DFT results

Crystal & Symmetry & System & Method & Remark & Result \\
\hline
tetragonal K$_{2}$LiPdF$_{6}$ & I4/mmm & - & r²SCAN & - & average volume of potassium atoms by Bader partitioning 17.7 Å^3; average volume of lithium atoms by Bader partitioning 3.0 Å^3; average volume of palladium atoms by Bader partitioning 11.8 Å^3; average volume of fluorine atoms by Bader partitioning 13.8 Å^3 \\
tetragonal CaScTl$_{6}$ & P4/mmm & - & PET-OMat-S (machine-learned potential) & - & K$_{0}$ 35 GPa \\
hexagonal ScPt$_{2}$Ge & P6$_{3}$/mmc & - & r²SCAN & - & heat of formation -1.02 eV per atom \\
Zr4Fe4Si7 & I4/mmm & - & r²SCAN & - & absorption cross section per particle volume (C$_{abs}$/V) for a small sphere immersed in water, 400 to 700 nm 12 μm²/μm³; absorption cross section per particle volume (C$_{abs}$/V) for a small sphere immersed in water, 700 to 1350 nm 4.8 μm²/μm³ \\
cubic K$_{2}$Mn$_{2}$(SO$_{4}$)$_{3}$ & P2$_{1}$3 & - & r²SCAN+U & - & calculated minimum vertical gap between the valence and conduction bands 4.95 eV \\
tetragonal BaSe$_{3}$ (barium triselenide) & P$\bar{4}$2$_{1}$m & fluorine substitutional on selenium, site 4e at 0.19 0.69 0.48 & r²SCAN+rVV10 with HSE06 band edges & - & spectral width of the emission at T = 300 K (e⁻ capture, initial q = 0) 0.32 eV \\
cubic LaMgAgGa & F$\bar{4}$3m & - & r²SCAN & - & perceptual lightness L* 82; a* value 2; CIELAB yellow-blue coordinate b* 5; chroma (C*$_{ab}$) 5 \\
Ag4P2S7 & C2/c & F on S's site, site 8f at 0.0 0.37 0.6, in the growth that favours it most & r²SCAN with HSE06 band edges & - & formation energy ΔE$_{f}$ with the Fermi level at the center of the bandgap 1.31 eV \\
rhombohedral LiSbF$_{6}$ (lithium hexafluoroantimonate) & R$\bar{3}$ & lithium self-interstitial & r²SCAN with HSE06 band edges & further charges may be stable & zero-phonon transition energy for hole capture by the q = 0 defect 6.48 eV; relaxation energy for hole capture in charge state 0 2.01 eV; average phonon energy for hole capture in charge state 0 62 meV; lower limit on the Huang–Rhys factor for hole capture by a center of charge 0 32.4; crossing-point barrier for nonradiative multiphonon hole capture by the center in charge state 0 2.47 eV; emission peak energy for radiative hole capture in charge state 0 4.46 eV \\
GeAs4STe6 & P-3m1 & - & r²SCAN+rVV10 & - & D$_{calc}$ 6.058 g/cc; average distance from each atom to its closest neighbor 2.823 Å; length of lattice vector a 4.010 Å; c lattice constant 23.03 Å; mean bond length between the As site and its 6 nearest neighbours 2.842 Å \\
rhombohedral Ba$_{2}$La$_{2}$NiTe$_{2}$O$_{12}$ & R$\bar{3}$ & (10$\bar{1}$7) slab, outermost layer half a plane of O, subsurface O & r²SCAN+U & - & γ$_{surf}$ 1.00 J/m^2 \\
Ba4B8TeO19 & Cc & - & r²SCAN & - & energy above hull (E$_{hull}$) 0.0 meV per atom; cohesive energy E$_{c}$ 6.27 eV per atom; D$_{calc}$ 4.84 g/cc; spin-orbit-corrected formation energy per atom -2.710 eV per atom \\
Ti7NbN8 & Fm-3m & - & r²SCAN+rVV10 & - & mean atomic volume 9.6 Å^3/atom \\
orthorhombic Zr$_{2}$Co$_{2}$Al & Immm & (010) slab, 10.4 Å film & EAM (force field) & - & γ$_{surf}$ 1.55 J/m^2 \\
strontium(111) on top of tantalum hemicarbide (0001) & - & - & r²SCAN+rVV10 & - & reversible work per unit area to separate the interface into two free surfaces 2.13 J/m^2; work of adhesion W$_{ad}$ (at most 2γ_metal) 0.86 J/m^2; Young–Dupré contact angle 0 degrees; separation between the metal and substrate slabs 3.03 Å \\
RhPdSn & Pnma & - & r²SCAN & - & ρλ figure of merit along the worst transport axis 17.4 ×10⁻¹⁶ Ω m² \\
trigonal Ba$_{2}$Ag & P31m & - & r²SCAN & - & mean density of states in a window of roughly ±0.4 eV centred on E$_{F}$ 1.090 states/eV per atom \\
rhombohedral Sc$_{2}$CSb & R$\bar{3}$m & - & r²SCAN & - & D$_{calc}$ 5.14 g/cc; E$_{compound}$ − E$_{competing}$ phases 18 meV per atom; cohesive energy E$_{c}$ 5.40 eV per atom; Fermi-level density of states 0.27 per eV per atom \\
orthorhombic Ta$_{2}$RuPt & Cmmm & +1.6% uniaxial strain along [001] & PBEsol & - & mean atomic volume 15.8 Å^3/atom \\
rhombohedral CaGa$_{2}$SnO$_{6}$ & R$\bar{3}$ & p-type carriers & r²SCAN+SOC & - & Seebeck coefficient α for a doping density of 1e+18/cm³ at 900 K 929 μV K⁻¹; Seebeck coefficient α for a doping density of 1e+19/cm³ at 900 K 730 μV K⁻¹; Seebeck coefficient α for a doping density of 1e+20/cm³ at 900 K 532 μV K⁻¹; Seebeck coefficient α for a doping density of 1e+21/cm³ at 900 K 334 μV K⁻¹ \\
tetragonal ScPdSn$_{2}$ & P4/mmm & - & r²SCAN & - & average volume of scandium atoms by Bader partitioning 11.7 Å^3; average volume of palladium atoms by Bader partitioning 21.5 Å^3; average volume of tin atoms by Bader partitioning 23.7 Å^3 \\
RbHIBr & Pm & - & r²SCAN+rVV10 & - & main component V$_{zz}$ of the EFG tensor at Br 35.8 ×10²¹ V/m²; EFG asymmetry parameter η at the Br site 0.09; unsigned quadrupole coupling constant (QCC) of Br 267 MHz; highest Br NQR frequency 134 MHz \\
orthorhombic Cu$_{2}$SnO$_{2}$Te & Imm2 & - & HSE06 & doubtful: it includes the strain energy of another functional's geometry & heat of formation -0.35 eV per atom \\
alphaII-vanadyl phosphate & - & electrons in the conduction band & HSE06+SOC & The electrons are so heavy that they may hop rather than move in bands, which the calculation assumes & Seebeck coefficient α for a doping density of 1e+18/cm³ at 300 K -757 μV K⁻¹; Seebeck coefficient α for a doping density of 1e+19/cm³ at 300 K -558 μV K⁻¹; Seebeck coefficient α for a doping density of 1e+20/cm³ at 300 K -362 μV K⁻¹; Seebeck coefficient α for a doping density of 1e+21/cm³ at 300 K -182 μV K⁻¹ \\
monoclinic La$_{4}$GePSe$_{2}$ & P2/m & - & r²SCAN+rVV10 & - & mean net atomic charge of La from Bader analysis 1.62 e; mean net atomic charge of Ge from Bader analysis -1.86 e; mean net atomic charge of P from Bader analysis -1.82 e; mean net atomic charge of Se from Bader analysis -1.40 e \\
amorphous 72.4In$_{2}$O$_{3}$–27.6SnO$_{2}$ (mol%) & - & - & r²SCAN+rVV10 & a learned potential made the glass & material density 6.866 g/cc; tensile modulus 115.835 GPa; mean coordination of the cations 5.750; mean bond distance 2.153 Å; formation energy -1.782 eV per atom \\
R32 Ni3Se2(01-12) on Pmn21 Cu2ZnSiS4(010) & - & - & r²SCAN+rVV10 with HSE06 band edges & this method failed a lab check: a barrier's change between two metals on one substrate & n-type barrier height 1.96 eV; p-type barrier height 0.739 eV \\
orthorhombic W$_{3}$NiB$_{3}$ & Cmcm & (130) slab, outermost layer 2 B, subsurface W$_{2}$B & r²SCAN & - & γ$_{surf}$ 3.04 J/m^2 \\
BeCd4S5 & I-4 & - & N12 & - & direction-averaged hole mass m$_{h}$ (harmonic mean) 0.418 m_e \\
cubic ThPb & Pm$\bar{3}$m & - & WC & doubtful & avg. Fermi velocity v$_{F}$ 3.383 10⁵ m/s \\
monoclinic InTa(PO$_{4}$)$_{2}$ & C2/m & - & r²SCAN & - & minimum phosphorus–oxygen bond distance d$_{min}$ 1.48 Å; minimum tantalum–oxygen bond distance d$_{min}$ 1.94 Å; minimum indium–oxygen bond distance d$_{min}$ 2.88 Å \\
Si2Se & Cmcm & - & r²SCAN+rVV10 & - & second-order elastic constant C$_{11}$ 132 GPa; second-order elastic constant C$_{12}$ 12.7 GPa; second-order elastic constant C$_{13}$ 9.2 GPa; second-order elastic constant C$_{22}$ 39.6 GPa; second-order elastic constant C$_{23}$ 23.7 GPa; second-order elastic constant C$_{33}$ 160 GPa \\